Calculated properties

compound	symmetry	case	method	remark	result
Rb₂Hg₃S₄	Ibam, no. 72	Ba_Rb	r²SCAN+rVV10 with HSE06 band edges	-	transition level above valence band (+1/-1) 2.29 eV; transition level below conduction band (+1/-1) 0.44 eV
La3AgSiSe7	P63	Mg on La's site	r²SCAN with HSE06 band edges	further charges may be stable	transition level above valence band (+1/-1) 0.16 eV; transition level below conduction band (+1/-1) 2.20 eV
Bi3Ga5O12	Ia-3d	interstitial H	DD-RSH-CAM	-	transition level above valence band (+1/-1) 3.97 eV; transition level below conduction band (+1/-1) 1.19 eV
AgAuO₂	P2₁/c, no. 14	V_Au	r²SCAN with HSE06 band edges	further charges may be stable	transition level above valence band (+1/-1) 0.27 eV; transition level below conduction band (+1/-1) 1.55 eV
Ca₃B₂N₄	Pnnm, no. 58	Pm_Ca, at (0, 0, 0), Wyckoff 2a	r²SCAN with HSE06 band edges	further charges may be stable; 4f levels left out	transition level above valence band (+1/0) 3.04 eV; transition level below conduction band (+1/0) 0.53 eV
YScSe3	C2/m	F on Se's site, site 4i at 0.25 0 0.74	r²SCAN+rVV10 with HSE06 band edges	-	transition level above valence band (+1/0) 1.43 eV; transition level below conduction band (+1/0) 0.01 eV
HfZrO₄	Pc, no. 7	La_Hf–Si_Hf, ordered alloy phase	r²SCAN	La_Hf–Si_Hf(-1) can rearrange into a lower defect	transition level above valence band (0/-1) 0.49 eV
tetragonal KHF₂	-	Na_K	HSE06	-	transition level above valence band (+1/0) 0.92 eV; transition level below conduction band (+1/0) 8.48 eV
cubic Sc2O3	Ia-3	Mg on Sc's site next to interstitial H	r²SCAN	-	transition level above valence band (+1/0) -0.17 eV; transition level above valence band (0/-2) 3.32 eV
HfO2	Pca21	Sr on Hf's site next to Sr on Hf's site	HSE06	the host may rearrange around Sr_Hf–Sr_Hf(+2)	transition level above valence band (+2/0) 0.65 eV; transition level below conduction band (+2/0) 5.44 eV
monoclinic double perovskite Sr₂CaMoO₆	-	V_O, crystallographic site 4e, x/a = 0.36, y/b = 0.23, z/c = 0.05	DD-RSH-CAM	further charges may be stable	transition level above valence band (+2/+1) 3.76 eV; transition level below conduction band (+2/+1) 1.21 eV
AgSnO(PO4)	C2/c	C on O's site, site 8f at 0.18 0.42 0.9	r²SCAN with HSE06 band edges	-	transition level above valence band (+1/0) 0.94 eV; transition level below conduction band (+1/0) 2.25 eV; transition level above valence band (0/-1) 2.02 eV; transition level below conduction band (0/-1) 1.17 eV; transition level above valence band (-1/-2) 2.94 eV; transition level below conduction band (-1/-2) 0.25 eV
Ag₂GaAlO₄	P3̄m1, no. 164	Ag_Ga	r²SCAN with HSE06 band edges	-	transition level above valence band (0/-1) 1.80 eV; transition level below conduction band (0/-1) 0.63 eV
BaSiF6	R-3m	Cr on Si's site	DD-RSH-CAM	-	transition level above valence band (-1/-2) 11.31 eV; transition level below conduction band (-1/-2) 3.16 eV
Sr₃AlAs₃	Cmce, no. 64	As_Al	r²SCAN+rVV10 with HSE06 band edges	-	transition level above valence band (+2/+1) 0.33 eV; transition level below conduction band (+2/+1) 1.25 eV; transition level above valence band (+1/0) 0.61 eV; transition level below conduction band (+1/0) 0.97 eV; transition level above valence band (0/-1) 1.22 eV; transition level below conduction band (0/-1) 0.36 eV
Ga₂GeSe	I4̄2d, no. 122	F_Se	DD-RSH-CAM	further charges may be stable	transition level above valence band (+1/-1) 0.59 eV; transition level below conduction band (+1/-1) 0.74 eV
T2-MgAl₂C₂	-	C_Al	HSE06	-	transition level above valence band (+1/0) 1.68 eV; transition level below conduction band (+1/0) 0.82 eV
Ca₂SnO₄	Pbam, no. 55	Snᵢ	HSE06	further charges may be stable	transition level above valence band (+1/0) 3.48 eV; transition level below conduction band (+1/0) 1.05 eV; transition level above valence band (0/-2) 3.89 eV; transition level below conduction band (0/-2) 0.64 eV
CuPt-ordered In₂AsP	-	V_As	HSE06	further charges may be stable	transition level above valence band (+3/+1) 0.05 eV; transition level below conduction band (+3/+1) 0.78 eV; transition level above valence band (+1/-1) 0.75 eV; transition level below conduction band (+1/-1) 0.08 eV
A-La₂O₃	-	Al_La–Zr_La	HSE06	the host may rearrange around Al_La–Zr_La(+2)	transition level above valence band (+2/+1) 0.55 eV; transition level below conduction band (+2/+1) 4.75 eV
Ga₄SnO₇	Pmn2₁, no. 31	Snᵢ	r²SCAN with HSE06 band edges	further charges may be stable	transition level above valence band (+2/0) 2.75 eV; transition level below conduction band (+2/0) 1.15 eV
LaAgOTe	P4/nmm, no. 129	V_Ag	r²SCAN with HSE06 band edges	-	transition level above valence band (0/-1) 0.03 eV; transition level below conduction band (0/-1) 2.37 eV
ScTaO₄	Pnc2, no. 30	Zr_Sc	r²SCAN with HSE06 band edges	further charges may be stable	transition level above valence band (+1/0) 4.72 eV; transition level below conduction band (+1/0) 0.52 eV
Y₃ONS₂	C2/m, no. 12	F_O	HSE06	further charges may be stable	transition level above valence band (+1/0) 3.16 eV; transition level below conduction band (+1/0) 0.07 eV
Ag2GaAlS4	I-4	Sr on Ag's site, site 2c at 0 0.5 0.25	r²SCAN with HSE06 band edges	-	transition level above valence band (+1/0) 2.66 eV; transition level below conduction band (+1/0) 0.05 eV
TlBiTe2	R-3m	Te on Tl's site	HSE06	further charges may be stable	transition level above valence band (+1/0) 0.67 eV; transition level below conduction band (+1/0) 0.00 eV
K₂LiGaF₆	Fm3̄m, no. 225	Ga_Li	r²SCAN with HSE06 band edges	further charges may be stable	transition level above valence band (+2/0) 6.03 eV; transition level below conduction band (+2/0) 3.00 eV
CdSO₄·H₂O	P2₁/c, no. 14	Ag_Cd	DD-RSH-CAM	-	transition level above valence band (+1/0) 1.28 eV; transition level below conduction band (+1/0) 7.04 eV; transition level above valence band (0/-1) 3.59 eV; transition level below conduction band (0/-1) 4.73 eV
Zn₃TeSe₂	Cc, no. 9	F_Te	r²SCAN+rVV10 with HSE06 band edges	-	transition level above valence band (+1/-1) 1.57 eV; transition level below conduction band (+1/-1) 0.70 eV
diamond cubic Si	-	Ge_Si–Hᵢ	HSE06	-	transition level above valence band (+1/-1) 0.73 eV; transition level below conduction band (+1/-1) 0.42 eV
wurtzite ZnSe	P63mc	Se on Zn's site	r²SCAN with HSE06 band edges	-	transition level above valence band (-1/-2) 1.85 eV; transition level below conduction band (-1/-2) 0.60 eV
Ga₅As₃S₃	Pmm2, no. 25	F_S, crystallographic site 1b, atomic coordinates (0, 0.5, 0.8)	DD-RSH-CAM	-	transition level above valence band (+1/-1) 1.72 eV; transition level below conduction band (+1/-1) 0.26 eV